Computed values

crystal, space group, system, method, remark, result
Sc12Co6Al, Im-3, -, r2SCAN meta-GGA, -, Curie point T_c 210 K; molecular-field ordering temperature 307 K; T_CW 307 K
Y2NiSi, P2_1/m, -, r2SCAN meta-GGA, "metallic, and in good metals electrons carry most of the heat", "Pugh's ratio B/G 1.91; speed of longitudinal sound waves 5.19 km s⁻¹; transverse sound velocity 2.88 km s⁻¹; average acoustic velocity 3.21 km s⁻¹; T_Debye 344 K; κ_L,min 0.79 W/(m·K)"
YAu2Si2, I4/mmm, -, r2SCAN meta-GGA, -, α_a (300 K) 18.5 ppm/K; b-axis CTE at 300 K 18.5 ppm/K; α_c(300 K) 6.5 ppm/K
Cs4PbCl6, R-3c, -, r2SCAN+rVV10 and r2SCAN, -, wavenumber of the most intense infrared band 124 cm-1; absolute infrared intensity of the most intense band 423 km/mol; total infrared intensity 1297 km/mol; highest LO frequency of the IR-active modes 187 cm-1
CsNiCl3, P63/mmc, -, r2SCAN+U+rVV10, -, rms vibrational amplitude of cesium along a single axis at T = 0 K 0.049 Å; rms vibrational amplitude of nickel along a single axis at T = 0 K 0.048 Å; rms vibrational amplitude of chlorine along a single axis at T = 0 K 0.058 Å
K2NbRuO6, P4/mmm, -, r2SCAN meta-GGA, -, atomic volume 12.3 Å³/atom
Sn2VO4F, P2/m, -, r2SCAN+rVV10, -, formation energy per atom -2.16 eV atom⁻¹
weberite-type La3TaO7, Cmcm, -, r2SCAN meta-GGA, -, "number of electrons in occupied 2p states per O atom 4.8; oxygen 2p band centre (filled states only, valence band top at zero) -1.70 eV"
FeSbO2, R-3m, -, HSE06 hybrid DFT, -, largest magnitude of the magnetisation integrated over one Fe-centred atomic sphere 3.96 μB; largest magnitude of the magnetisation integrated over one O-centred atomic sphere 0.22 μB
Mg6Cu2Zn, Immm, -, r2SCAN meta-GGA, -, "ε″ (interband, 3 eV) 4.3; ε″ (interband, 5 eV) 1.8"
Na2CuSbS4, Amm2, -3% biaxial strain in the (001) plane, r2SCAN meta-GGA, -, mean biaxial stress (tension positive) -1.401 GPa
Hf3AuC2, P63/mmc, -, r2SCAN meta-GGA, -, shear modulus G 83.6 GPa; Young modulus 218 GPa; Poisson's ratio (μ) 0.30; crystallographic density D_x 13.9 g/cm3; incompressibility K 182 GPa; universal anisotropy index A^U 0.86